Simulation summary

formula & symmetry & functional & result \\
\hline
Zr3SiO8 & I-42m & r2SCAN, harmonic & first phonon band gap edge ratio from r2SCAN (upper/lower, 1 when there is no gap) 1.03; zero-point energy (r2SCAN) 78.6 meV atom⁻¹; r2SCAN vibrational entropy at 298 K 191 J/(mol K) \\
calcium indium iodide CaInI4 & C2/m & r2SCAN+rVV10 & distance to the convex hull 63 meV atom⁻¹; cohesive energy (E_coh) 2.93 eV atom⁻¹; N(E_F) 0.55 per eV per atom; unenhanced Sommerfeld coefficient γ 7.80 mJ/(mol K²); density ρ 4.70 g/cm^3; formation energy per atom including spin-orbit coupling -1.141 eV atom⁻¹ \\